| crystal | symmetry | method | result |
|---|---|---|---|
| NaVO2F2 | P21 | r²SCAN | spontaneous polarisation 17.6 μC/cm²; switching barrier upper bound 1.1 meV/atom; polar well depth upper bound 1.1 meV/atom; ideal switching field upper bound 1.2 MV/cm; non-polar reference's energy above the crystal 1.1 meV/atom |
| BaSr₃Ti₄O₁₂ | I4mm, No. 107 | r²SCAN | spontaneous polarisation 26.4 μC/cm²; switching barrier upper bound 0.8 meV/atom; polar well depth upper bound 0.8 meV/atom; ideal switching field upper bound 0.6 MV/cm; non-polar reference's energy above the crystal 0.8 meV/atom |
| K₂TiSe₃ | Cmc2₁, No. 36 | r²SCAN, at 0 K, by one route | spontaneous polarisation 1.8 μC/cm² |